Computed values

HISS gives Ge4Si2W3 (space group C2) a conventional cell volume of 254.9 Å³ and a number of atoms in the cell of 18.

PET-MAD-S 1.6 (machine-learned potential) predicts that BeMg3S4 (space group P-43m) has a conventional cell volume (Z = 1) of 163.2 Å³.

DFT (PBEsol) gives CdIn4O8Zn (space group F-43m) a conventional cell volume (56 atoms) of 748.1 Å³.

HSE06 hybrid DFT gives InLiS2 (space group P3m1) a conventional cell volume (4 atoms) of 81.36 Å³ and a volume per atom of 20.34 Å³.

r²SCAN+U predicts that Cu2K2O12S3 (space group P212121) has a conventional cell volume (76 atoms) of 1076 Å³ and a volume per atom of 14.16 Å³.

DFT (PBEsol) gives Al2BaSn2 (space group I4/mmm) a conventional cell volume (10 atoms) of 268.6 Å³.

HSE06+D3 predicts that Ag2AlInTe4 (space group I-42m) has a conventional cell volume (16 atoms) of 490.9 Å³ and a volume per atom of 30.68 Å³.

rev-vdW-DF2 predicts that PtZrSnSe6 (space group P-31c) has a conventional cell volume of 446.2 Å³ and a number of atoms in the cell of 18.

PET-OMat-S (machine-learned potential) gives CGe5Si5Zr (space group P3m1) a conventional cell volume of 245.4 Å³ and a number of atoms in the cell of 12.

r²SCAN+D4 gives A-type Ce2O3 a conventional cell volume of 78.15 Å³ and a number of formula units Z of 1.

r2SCAN meta-GGA gives CrGaNiV (space group F-43m) a conventional cell volume (Z = 4) of 203.8 Å³.

DFT (PBE) predicts that Nb (space group Im-3m) has a conventional cell volume of 36.16 Å³, a number of atoms in the cell of 2 and a volume per atom of 18.08 Å³.

r2SCAN meta-GGA predicts that AlBe4C2N (space group P3m1) has a conventional cell volume of 61.60 Å³ and a number of atoms in the cell of 8.

r²SCAN+rVV10 gives O3OsRb2 (space group P63/m) a conventional cell volume of 281.9 Å³, a number of atoms in the cell of 12 and a volume per atom of 23.49 Å³.

PET-OMat-S (machine-learned potential) gives IrPt2RhSc2Zn2 (space group P-4m2) a conventional cell volume of 125.2 Å³ and a number of atoms in the cell of 8.

r2SCAN meta-GGA predicts that BrLaO4Se (space group Pc) has a conventional cell volume (28 atoms) of 455.0 Å³.

optB88-vdW predicts that O2PbZn (space group P4mm) has a conventional cell volume (4 atoms) of 65.09 Å³ and a volume per atom of 16.27 Å³.

r2SCAN meta-GGA gives Ag5F3Br2 (space group C2/m) a conventional cell volume (Z = 2) of 365.9 Å³ and a volume per atom of 18.29 Å³.

r2SCAN meta-GGA predicts that As3Ni5 (space group C2/c) has a conventional cell volume of 422.7 Å³, a number of atoms in the cell of 32 and a volume per atom of 13.21 Å³.

HSE06 hybrid DFT predicts that AsNa2SbZn2 (space group P-4m2) has a conventional cell volume of 136.7 Å³ and a number of atoms in the cell of 6.

PBE+D3(BJ) predicts that MoSeTe (space group P63mc) has a conventional cell volume (6 atoms) of 130.7 Å³ and a volume per atom of 21.79 Å³.

DFT (PBEsol) predicts that Br3CsIn (space group P-1) has a conventional cell volume of 416.9 Å³ and a number of atoms in the cell of 10.

r2SCAN meta-GGA gives Cu6Ge (space group R-3m) a conventional cell volume (hexagonal axes) of 252.0 Å³, a number of atoms in the cell of 21 and a volume per atom of 12.00 Å³.

r2SCAN meta-GGA gives F8NbTi (space group Cmmm) a conventional cell volume (Z = 2) of 255.8 Å³.

DFT-LDA predicts that AgF3Rb (space group Pm-3m) has a conventional cell volume of 77.14 Å³ and a number of atoms in the cell of 5.

r²SCAN+D4 gives CuLuSSe (space group P21/m) a conventional cell volume of 332.3 Å³, a number of atoms in the cell of 16 and a volume per atom of 20.77 Å³.

DFT (PBEsol) predicts that CdO3Zn2 (space group I-4m2) has a conventional cell volume (Z = 2) of 158.1 Å³.

r2SCAN meta-GGA gives Li2Pb (space group Cmcm) a conventional cell volume of 244.5 Å³ and a number of formula units Z of 4.

r2SCAN meta-GGA gives Ga2InN3Zr6 (space group C2/m) a conventional cell volume (Z = 2) of 397.7 Å³ and a volume per atom of 16.57 Å³.

PET-OMat-S (machine-learned potential) gives Ru2TaNbC3 (space group P-1) a conventional cell volume (Z = 2) of 169.2 Å³.

PET-MAD-S 1.6 (machine-learned potential) gives simple cubic Sn a conventional cell volume (1 atom) of 28.63 Å³.

PET-OMat-S (machine-learned potential) predicts that GaPSeTe3 (space group P1) has a conventional cell volume of 196.1 Å³ and a number of atoms in the cell of 6.